Computed values

a magnesium silicide (111) (Fm-3m)/silicon (111) (Fd-3m) junction was studied in r2SCAN+rVV10, where its d_min (film–substrate) equals 2.52 Å. a cadmium selenide (110) (F-43m)/silicon triboride (010) (Imma) junction was studied in r2SCAN+rVV10, where its d_min (film–substrate) equals 2.06 Å. a cobalt (10-11) (P63/mmc)/calcium oxide (100) (Fm-3m) junction was studied in r2SCAN+rVV10, where its d_min (film–substrate) equals 2.01 Å and its interfacial dipole equals 2.37 eV. a molybdenum (110) (Im-3m)/silica (10-10) (P3221) junction was studied in r2SCAN+rVV10, where its d_min (film–substrate) equals 2.10 Å. a tantalum arsenide (001) (I41md)/Zr3AlN (010) (Cmcm) junction was studied in r2SCAN+rVV10, where its d_min (film–substrate) equals 2.85 Å and its Φ(TaAs) − Φ(Zr3AlN) equals 0.40 eV. a hafnium disilicide (010) (Cmcm)/scandium disilicate (110) (C2/m) junction was studied in r2SCAN+rVV10, where its d_min (film–substrate) equals 2.12 Å and its interfacial dipole equals 0.73 eV. Within r2SCAN+rVV10, a Ba3SnO (111) (Pm-3m)/barium fluoride (111) (Fm-3m) junction is found to have a d_min (film–substrate) of 2.48 Å and an interfacial dipole of 0.774 eV. a PrPt2 (100) (Fd-3m)/barium hydride chloride (001) (P4/nmm) junction was studied in r2SCAN+rVV10, where its d_min (film–substrate) equals 2.82 Å and its interfacial dipole equals -0.08 eV.